Calculated properties

When AgLaS3Sr (Pnma) is calculated with DFT-r2SCAN, the E_hull is 34 meV/atom, the cohesive energy is 4.80 eV per atom and the density ρ is 4.96 g/cm³.
We ran DFT-r2SCAN on F6InNaPd (P-31c) and found that its E_hull is 33 meV/atom, its cohesive energy is 3.80 eV per atom and its density ρ is 4.64 g/cm³.
When Sr7Ag2Al6F34 (C2/m) is calculated with DFT-r2SCAN, the E_hull is 2 meV/atom, the cohesive energy is 5.25 eV per atom and the density ρ is 4.32 g/cm³.
When Ga2Rb2Se3 (C2/m) is calculated with r2SCAN+rVV10, the E_hull is 11 meV/atom, the cohesive energy is 3.33 eV per atom and the density ρ is 4.41 g/cm³.
When IrS4Sb (C2/m) is calculated with r2SCAN+rVV10, the E_hull is 0.0 meV/atom, the cohesive energy is 4.22 eV per atom, the density ρ is 5.87 g/cm³ and the formation energy per atom including spin-orbit coupling is -0.431 eV per atom.
We ran r2SCAN+rVV10 on C15H10F2N2O5 (Pc) and found that its E_hull is 368 meV/atom, its cohesive energy is 5.16 eV per atom and its density ρ is 1.74 g/cm³.
When Al4Sb3As (P-43m) is calculated with r2SCAN+rVV10, the E_hull is 25 meV/atom, the cohesive energy is 3.61 eV per atom, the density ρ is 4.14 g/cm³ and the formation energy per atom including spin-orbit coupling is -0.304 eV per atom.
When C5H9ClN6O2 (P21) is calculated with r2SCAN+rVV10, the E_hull is 369 meV/atom, the cohesive energy is 4.29 eV per atom and the density ρ is 1.59 g/cm³.